Calculated properties

Crystal  Symmetry  Case  Theory  Remark  Electron effective mass m* [m_e]
Sr₄OF₆  P4₂/nmc  -  r2SCAN  -  0.57
CdHfN₂ (cadmium hafnium nitride)  I4₁/amd  -  vdW-DF-cx  -  0.20
SrMnO3  P63mc  -  r²SCAN+U  -  3.60
C₄H₅CdClN₂O₃  P2₁/c  -  r²SCAN+rVV10  -  12.00
BaYNaSe₃ (barium yttrium sodium selenide)  Cmcm  -  r2SCAN  -  0.53
Pr₃SbO₇  Cmcm  -  r2SCAN  -  0.57
Pb₄CdS₅ (lead cadmium sulfide)  R3̄m  -  PBEsol  doubtful  0.24
CsTlSnO₃ (cesium thallium tin oxide)  C2/c  -  r2SCAN  -  0.74
cubic Hf3N4  I-43d  +1.2% uniaxial strain along [111]  r2SCAN  -  0.40
K₆BaBr₈ (potassium barium bromide)  Fm3̄m  -  r²SCAN+rVV10  -  0.40
ZrMo2O8  P-3m1  +2% uniaxial strain along [11-20], other dimensions held  rev-vdW-DF2  -  0.85
ordered Sr₀.₅Ca₀.₅S  R3̄m  -  r²SCAN+rVV10  -  0.42
AuAsAt  P-1  -  r²SCAN+rVV10  -  0.43
Sr₆GeO₈  Fm3̄m  -  r²SCAN+D3(BJ)-ATM  -  0.40
C₈H₅NO₆  C2/c  -  r²SCAN+rVV10  -  20.00
BaIn(BO₃)F₂  P6₃/m  -  r2SCAN  -  0.52
Li₄CrNbW₂O₁₂  P1  -  r²SCAN+U  -  1.80
BaTiAsPS₈  P3  -  r2SCAN  doubtful  2.17
CClAs  I4mm  -  rVV10  -  0.95
MnInBr₂Cl  P2₁/m  -  r²SCAN+U+rVV10  -  1.10
ordered InSe₀.₅S₀.₅  Pmn2₁  -  PBEsol  doubtful: it relaxed to a cell whose proportions differ from the given one's by over 8%  0.20
InAlVCl₆ (indium aluminum vanadium chloride)  P3̄1c  -  r²SCAN+U+rVV10  -  1.40
CdGeTeO₆  P312  -  LDA  -  0.27
C14H14N4O4  P-1  +3% biaxial strain in the (001) plane, other dimensions held  r²SCAN+rVV10  doubtful  3.49